HSE predicts that Na2ZnS2 (space group Ibam) has a unit cell volume (20 atoms) of 425.4 Å³.
r2SCAN+rVV10 gives TiAu2CuSe4 (space group P21/m) a unit cell volume (Z = 2) of 332.8 Å³.
SevenNet-l3i5 (machine-learned potential) predicts that PbCu4Pt3 (space group P-1) has a unit cell volume of 120.3 Å³ and a number of atoms in the cell of 8.
PET-OMAD-S (machine-learned potential) gives ZrHfC2 (space group R-3m) a volume of the conventional unit cell (hexagonal axes) of 149.8 Å³ and a number of formula units Z of 3.